DFT results

Calculations on MnS5Sr2Zr (space group Cmc2_1) with r2SCAN yield a M_tot per f.u. of 0.00 μ_B.